Compound & Space group & Functional & Remark & Result \\
\hline
La8PtAg2 & C2/m & r2SCAN & - & volume of the conventional unit cell (22 atoms) 687.1 Å³ \\
MgMn$_{5}$SSe$_{5}$ & Cm & HSE06 & not the ground state & conventional cell volume (Z = 2) 483.6 Å³ \\
Cd5S2SeTe2 & I-4m2 & Stillinger-Weber (force field) & - & volume of the unit cell 576.8 Å³; number of formula units Z 2 \\
Sr2PtGaGe2 & P-6m2 & r²SCAN+rVV10 & - & volume of the unit cell 292.3 Å³; number of atoms in the cell 12 \\